Computed values

CoNi₄Cu₃ (P1) | r2SCAN meta-GGA | unit cell volume: 87.01 Å³ | number of formula units Z: 1
CsTaCl6 (C2/m) | mBEEF | unit cell volume: 547.6 Å³ | number of atoms in the cell: 16
SbBN2 (P3m1) | DFT-LDA | unit cell volume (Z = 2): 103.4 Å³
half-Heusler LiZnSb | DFT (PBE) | unit cell volume (Z = 4): 250.9 Å³
TbHg₂ (P6/mmm) | r²SCAN+D4 | unit cell volume (Z = 1): 70.50 Å³
Nb2Ga (I4/mmm) | PET-OMat-S (machine-learned potential) | unit cell volume: 104.7 Å³ | number of atoms in the cell: 6
C₈H₉NSe (P-1) | rVV10 | unit cell volume (38 atoms): 390.8 Å³
LaCoGe₃ (I4mm) | r2SCAN meta-GGA | unit cell volume (10 atoms): 185.3 Å³
Pb₂ZrSnO₆ (P4mm) | SevenNet-l3i5 (machine-learned potential) | unit cell volume: 147.2 Å³ | number of atoms in the cell: 10 | volume per atom: 14.72 Å³
CF-type CaAl₂O₄ | r²SCAN+rVV10 | unit cell volume (Z = 4): 261.8 Å³
CaTa₄O₁₁ (P6₃22) | r²SCAN+D4 | unit cell volume (32 atoms): 409.9 Å³
Mg₂CuZn (Cmcm) | r2SCAN meta-GGA | unit cell volume (16 atoms): 264.3 Å³